{"formula": "Ag2Cr2TiS6", "sg": "P-31m", "xc": "r2SCAN+SOC", "magnetocrystalline anisotropy constant [MJ/m³]": -0.059, "magnetic anisotropy ΔE [meV per magnetic atom]": -0.037}